Computed values

Crystal, Symmetry, Theory, Result
intermetallic ScPdCoIn, F4̄3m, HSE06, volume of the conventional unit cell (Z = 4) 271.1 Å³; volume per atom 16.95 Å³
tin molybdenum oxide SnMo₂O₅, P2₁/c, r2SCAN+rVV10, volume of the conventional unit cell 830.1 Å³; number of atoms in the cell 64
strontium lanthanum bismuth telluride SrLaBiTe, P4/mmm, r2SCANh, volume of the conventional unit cell 148.4 Å³; number of atoms in the cell 4
barium oxide Ba₂O, P4/nmm, rev-vdW-DF2, volume of the conventional unit cell 240.3 Å³; number of atoms in the cell 6